DFT results

When intermetallic Mo3Cu in P2/m, No. 10 is calculated with WC, the cell volume V (Z = 1) is 58.69 Å³ and the volume per atom is 14.67 Å³.

We ran GGA-PBEsol on ordered InP0.5As0.5 in I-42d, No. 122 and found that its volume of the conventional unit cell (16 atoms) is 428.2 Å³.

When Ga4TeSeS2 in P3m1 is calculated with r2SCAN+D3(BJ)-ATM, the unit cell volume (8 atoms) is 196.4 Å³.

We ran SevenNet-l3i5 (machine-learned potential) on B1 Li1 Se2 in P3m1, No. 156 and found that its unit-cell volume is 72.79 Å³ and its number of formula units Z is 1.

When barium strontium hafnium oxide (BaSr3Hf4O12) in P4/mmm, No. 123 is calculated with GGA-PBEsol, the unit cell volume is 279.5 Å³ and the number of formula units Z is 1.

When intermetallic HgCd3 in P63/mmc, No. 194 is calculated with r²SCAN, the cell volume is 178.8 Å³ and the number of formula units Z is 2.

We ran HSE on LuTaSe4 in C2/c and found that its unit cell volume is 581.8 Å³, its number of atoms in the cell is 24 and its volume per atom is 24.24 Å³.

We ran r²SCAN on rubidium magnesium phosphide (RbMgP) in P4/nmm, No. 129 and found that its unit cell volume (Z = 2) is 160.3 Å³.

We ran GGA-PBE on Ge3 Ru4 Si1 in R3, No. 146 and found that its unit cell volume (hexagonal axes) is 347.1 Å³ and its number of formula units Z is 3.

We ran GGA-PBEsol on Be1 Ge1 Na2 S3 Se1 in P1, No. 1 and found that its unit cell volume is 169.5 Å³ and its number of atoms in the cell is 8.

When intermetallic RuMo4Ni in P3m1, No. 156 is calculated with GGA-PBEsol, the conventional cell volume is 86.43 Å³ and the number of formula units Z is 1.

We ran GGA-PBE on Cl2 Na6 S1 Te1 in C2, No. 5 and found that its cell volume V is 580.2 Å³ and its number of formula units Z is 2.

When iron(III) sulfide (Fe2S3) in C2/m, No. 12 is calculated with r²SCAN, the volume of the unit cell (20 atoms) is 368.4 Å³.

We ran GGA-PBEsol on Ta5NbC3 in Cm and found that its volume of the unit cell (18 atoms) is 245.7 Å³.

We ran PET-OMat-S (machine-learned potential) on intermetallic AgPt2Ga in I4/mmm, No. 139 and found that its unit cell volume (Z = 2) is 126.2 Å³.

We ran GGA-PBEsol on antifluorite lithium telluride in Fm-3m, No. 225 and found that its unit cell volume is 268.0 Å³ and its number of atoms in the cell is 12.

We ran MEAM (force field) on intermetallic CoNi7 in Fm-3m, No. 225 and found that its cell volume V is 350.5 Å³ and its number of atoms in the cell is 32.

When lanthanum nickel indium oxide (La2NiInO6) in Pmc21, No. 26 is calculated with r2SCAN+U, the volume of the unit cell (Z = 8) is 1030 Å³ and the volume per atom is 12.88 Å³.

We ran GGA-PBE on indium gallium aluminum nitride (InGa4AlN6) in Cm, No. 8 and found that its unit cell volume (24 atoms) is 299.6 Å³ and its volume per atom is 12.48 Å³.

We ran LDA on CdI2-type platinum dioxide and found that its unit cell volume is 32.05 Å³ and its number of atoms in the cell is 3.

We ran r²SCAN on BaV3Rh5 in Pnma and found that its unit cell volume is 604.1 Å³ and its number of atoms in the cell is 36.

When Mg13Cu15Be5 in Cm is calculated with r²SCAN, the conventional cell volume (Z = 2) is 922.7 Å³.

When ordered NbW0.2Mo0.8 in P4/mmm, No. 123 is calculated with r2SCAN+SOC, the conventional cell volume is 167.2 Å³, the number of atoms in the cell is 10 and the volume per atom is 16.72 Å³.

We ran PET-OMat-S (machine-learned potential) on intermetallic SrCdAg5 in I-4m2, No. 119 and found that its volume of the unit cell is 302.5 Å³, its number of atoms in the cell is 14 and its volume per atom is 21.61 Å³.